First-principles data

Ru4Fe2NiAl7 (C2/m) by PET-OMat-S (machine-learned potential) → isotropic shear modulus μ (Hill approximation) 95.18 GPa, isotropic Young's modulus in the Voigt–Reuss–Hill (VRH) scheme 242.6 GPa, Poisson's ratio (Voigt–Reuss–Hill average) 0.274, polycrystalline P-wave velocity 6.622 km s⁻¹, transverse sound velocity vt of the polycrystalline aggregate 3.693 km s⁻¹, Debye temperature from elastic wave velocities 520.9 K
Pt3Ni5 (P4/mmm) by PET-OMat-S (machine-learned potential) → isotropic shear modulus μ (Hill approximation) 85.95 GPa, isotropic Young's modulus in the Voigt–Reuss–Hill (VRH) scheme 226.9 GPa, single-crystal elastic constant C11 341.5 GPa, single-crystal elastic constant C12 138.0 GPa, single-crystal elastic constant C13 173.6 GPa, single-crystal elastic constant C33 246.9 GPa
AlB3Sb3As (Pm) by SevenNet-l3i5 (machine-learned potential) → isotropic shear modulus μ (Hill approximation) 36.05 GPa, isotropic Young's modulus in the Voigt–Reuss–Hill (VRH) scheme 92.10 GPa, Poisson's ratio (Voigt–Reuss–Hill average) 0.277, HV (empirical estimate) 5.444 GPa, polycrystalline P-wave velocity 4.682 km s⁻¹, transverse sound velocity vt of the polycrystalline aggregate 2.599 km s⁻¹
Ti2Cu3 (Cmcm) by MACE-MPA-0 (machine-learned potential) → isotropic shear modulus μ (Hill approximation) 37.54 GPa, isotropic Young's modulus in the Voigt–Reuss–Hill (VRH) scheme 102.2 GPa, Poisson's ratio (Voigt–Reuss–Hill average) 0.361, polycrystalline P-wave velocity 5.042 km s⁻¹, transverse sound velocity vt of the polycrystalline aggregate 2.349 km s⁻¹, Debye temperature from elastic wave velocities 326.9 K
CsRb3Pd2H8 (P-4) by MACE-MPA-0 (machine-learned potential) → isotropic shear modulus μ (Hill approximation) 5.71 GPa, isotropic Young's modulus in the Voigt–Reuss–Hill (VRH) scheme 15.27 GPa, frequency of the highest optical mode at Γ in the computed cell 1868 1/cm, mixing enthalpy with respect to P42/mnm Cs2PdH4 and P42/mnm Rb2PdH4 3.853 meV atom⁻¹, Poisson's ratio (Voigt–Reuss–Hill average) 0.337, polycrystalline P-wave velocity 2.671 km s⁻¹
Sr4AgAu3P2Sb2 (Imm2) by PET-OMAD-S (machine-learned potential) → isotropic shear modulus μ (Hill approximation) 33.60 GPa, isotropic Young's modulus in the Voigt–Reuss–Hill (VRH) scheme 84.51 GPa, frequency of the highest optical mode at Γ in the computed cell 244.8 1/cm, mixing enthalpy with respect to P-6m2 Sr2Ag2PSb and P-6m2 Sr2Au2PSb 2.130 meV atom⁻¹, Poisson's ratio (Voigt–Reuss–Hill average) 0.258, polycrystalline P-wave velocity 3.708 km s⁻¹